Computed values

r2SCAN meta-GGA predicts that Na6MgCl8 in Fm-3m has a unit cell volume (60 atoms) of 1387 Å³ and a volume per atom of 23.12 Å³.